First-principles data

formula, symmetry, system, functional, remark, result
V8CrMo, "C2/m, #12", -, r2SCAN, -, calculated density 6.961 g/cm3; ⟨d_NN⟩ 2.537 Å; a 12.19 Å; cell length b 4.197 Å; c lattice constant 5.232 Å; angle between the a and c axes of the conventional cell 98.08 deg
InGa4P2Sb3, "R3m, #160", lattice fixed to that of InGa4P2As3, PET-MAD-S 1.6 (machine-learned potential), without LO-TO splitting, highest optical phonon frequency at Γ 421 cm⁻¹
silver indium diphosphate (AgInP2O7), "P21/c, #14", "(11-1) slab, terminated by 2 O (out of 5 O), with O (out of PO2), P, Ag, Ag, O, PO (out of PO2), 3 O (out of 5 O) and O beneath", r2SCAN, -, out-of-plane displacement of outer oxygen atoms (positive away from the slab centre) 0.07 Å
CaZrIr2, "P4/mmm, #123", -4.5% (001) biaxial strain, HSE06, without LO-TO splitting, highest optical phonon frequency at Γ 259 cm⁻¹
Cr(110) on Ta2C(01−11) (anti-CdI2 structure), -, -, r2SCAN+rVV10, -, "W_sep 3.93 J m⁻²; effective work of adhesion min(W_sep, 2γ_metal) 3.93 J m⁻²; Young contact angle θ_Y 75.3 deg; interlayer distance at the interface 2.15 Å"
Hg3SnZnTe5, "R3m, #160", -, PBEsol, -, E_form -0.1 eV atom⁻¹
zinc-blende BN(110) deposited on cubic ScAuSn(110), -, -, r2SCAN+rVV10, -, W_sep 1.31 J m⁻²; minimum atom–atom distance between film and substrate 2.16 Å; interface dipole potential 0.54 eV
In2Sn5, "Immm, #71", -, r2SCAN, -, volume-normalized absorption cross section of a small nanosphere in water (400–700 nm) 5.1 μm²/μm³; volume-normalized absorption cross section of a small nanosphere in water (700–1350 nm) 1.4 μm²/μm³
La2AuS4, "P21/c, #14", -, HSE06, -, calculated min. direct gap 2.67 eV; calculated E_g^SOC 2.47 eV; calculated spin-orbit-corrected direct band-gap energy 2.65 eV
Sr2MnGaO5, "Fmmm, #69", -, r2SCAN+U, -, pressure coefficient of the band gap dE_g/dP 27.5 meV/GPa; calculated volumetric deformation potential of the energy gap -3.31 eV; calculated dE_g^dir/d ln V -6.38 eV; d ln M/d ln V 0.25; K 121 GPa
Y2Sc, "I4/mmm, #139", -, r2SCAN, -, ρλ along the worst axis 54.6 ×10⁻¹⁶ Ω m²; spin polarization P of the electric current 39 %
hexagonal Sc2O2S(0001) covered by Co2Si-type Ni2Ge(001), -, -, r2SCAN+rVV10 with HSE06 band edges, this method failed a lab check: a barrier's change between two metals on one substrate, E_c − E_F at the interface 1.17 eV; E_F − E_v at the interface 2.07 eV
Ir3Al3Si, "R-3m, #166", lattice fixed to that of Co3Al3Si, HSE06, -, calculated electronic band gap 0.0 eV
Cu2Sc2Ge4O13, "P21/m, #11", absolute temperature 600 K, r2SCAN, -, κ_lat 2.1 W/(m K); lattice thermal conductivity κ_l in the absence of isotopic disorder 2.1 W/(m K); κ_L at 100 nm grain size 1.8 W/(m K); phonon thermal diffusivity 0.70 mm²/s; constant-volume heat capacity 3.00 MJ/(m³ K); specific-heat-weighted anharmonic phonon linewidth in percent of frequency 5.5
stannite-type Cu2HgSnTe4, -, "H(i) defect, growth conditions giving the lowest defect formation energy", r2SCAN+rVV10 with HSE06 band edges, -, defect formation energy with E_F halfway between the VBM and CBM 1.61 eV
ScZrRuZn, "F-43m, #216", -, r2SCAN, -, reflectivity at 450 nm 45 %; reflectivity at 550 nm 50 %; reflectivity at 633 nm 48 %; reflectivity at 650 nm 49 %